Calculated properties

Calculations on PtNi2Ga (P4/mmm, tetragonal) with LDA yield a cell volume V (4 atoms) of 48.07 Å³.
With PBEsol, we obtain for WNi4 (I4/m) a cell volume V of 112.7 Å³ and a number of atoms in the cell of 10.